rock-salt LiCl (space group Fm-3m, cubic) by LDA => unit-cell volume 122.3 Å³, number of atoms in the cell 8
YSiB (space group P-6m2) by r2SCAN => unit-cell volume 45.24 Å³, number of atoms in the cell 3
tetragonal Ti2Ni2Sn (space group P4_2/mnm, tetragonal) by r2SCAN => unit-cell volume 293.6 Å³, number of formula units Z 4
monoclinic RbC2O2 (space group C2/m, monoclinic) by r2SCAN => unit-cell volume 327.4 Å³, number of atoms in the cell 20